Simulation summary

Co2F8SbSr in #2 by r²SCAN+U (remark: has imaginary modes; without LO-TO splitting) -> ω_max(Γ) 405 cm^-1
OSSb in #139 by HISS (remark: without LO-TO splitting) -> ω_max(Γ) 567 cm^-1
O4Pb2Ti in #135 by r²SCANh (remark: without LO-TO splitting) -> ω_max(Γ) 670 cm^-1
F6MgNiPd in #102 by r²SCAN+U (remark: without LO-TO splitting) -> ω_max(Γ) 529 cm^-1
Ti2Cr2C3 in R-3m by r²SCAN (remark: without LO-TO splitting) -> ω_max(Γ) 706 cm^-1
O13Sr5V3 in #176 by r²SCAN (remark: without LO-TO splitting) -> ω_max(Γ) 903 cm^-1
BBiGa2O6 in #15 by r²SCAN (remark: has imaginary modes; without LO-TO splitting) -> ω_max(Γ) 1017 cm^-1
ordered Na0.5K0.5Br in #225 by r²SCAN (remark: without LO-TO splitting) -> ω_max(Γ) 127 cm^-1
O12SeY6 in #148 by r²SCAN (remark: without LO-TO splitting) -> ω_max(Γ) 660 cm^-1
Ge2Pb2STe3 in #160, +3.6% biaxial strain in the (0001) plane by DFT-LDA (remark: without LO-TO splitting) -> ω_max(Γ) 189 cm^-1
AlF3 in #65 by r²SCAN (remark: has imaginary modes; without LO-TO splitting) -> ω_max(Γ) 682 cm^-1
MoS2SeTeW in #156 by r²SCAN+rVV10 (remark: without LO-TO splitting) -> ω_max(Γ) 450 cm^-1